1. RbNaCdO₂ (C2/m): DFT (r2SCAN) unit cell volume (Z = 4) 355.4 Å³
2. BaAuZnGa₂ (I4̄m2): rMS-RPBEl conventional cell volume 226.6 Å³, number of atoms in the cell 10
3. Cd5HgS3TeSe2 (Pm): DFT (PBE) unit-cell volume 348.4 Å³, number of atoms in the cell 12
4. La₃Ni₃Bi (P6₃/m): DFT (r2SCAN) volume of the conventional unit cell (Z = 2) 347.1 Å³
5. Ca₄As₂S (P3m1): SevenNet-0 (machine-learned potential) unit cell volume 257.1 Å³, number of formula units Z 1, volume per atom 36.73 Å³
6. Mg₂TiCuZn₂CdSi₂ (Amm2): DFT (PBEsol) volume of the unit cell (Z = 2) 288.7 Å³
7. CaYNi₂Ge₄ (Amm2): DFT (r2SCAN) volume of the unit cell 286.1 Å³, number of formula units Z 2
8. MgZn2In2O6 (R3m): MACE-MPA-0+D3(BJ) (machine-learned potential) unit cell volume (hexagonal axes, 33 atoms) 429.3 Å³
9. Zr3GeO8 (I-42m): PET-MAD-S 1.6 (machine-learned potential) unit cell volume (24 atoms) 263.7 Å³
10. Cd4S2SeTe (R3m): PET-OMat-S (machine-learned potential) volume of the conventional unit cell (hexagonal axes, 24 atoms) 562.5 Å³
11. CsNaCl2 (Cmcm): PET-OMat-S (machine-learned potential) volume of the unit cell 518.2 Å³, number of formula units Z 4
12. L10 AuCu (P4/mmm): DFT (PBEsol) unit cell volume 28.42 Å³, number of atoms in the cell 2, volume per atom 14.21 Å³
13. MgCdCl4 (P2/m): HSE06+D3 unit cell volume 138.2 Å³, number of atoms in the cell 6, volume per atom 23.04 Å³
14. ordered PdTe₀.₇₅S₁.₂₅ (R3): DFT (PBE) unit cell volume (hexagonal axes, 36 atoms) 724.5 Å³
15. KRhIn (F4̄3m): SevenNet-0 (machine-learned potential) unit cell volume (12 atoms) 318.3 Å³
16. Zn₃Zr₂TiN₆ (P31m): DFT (r2SCAN) unit cell volume 141.1 Å³, number of formula units Z 1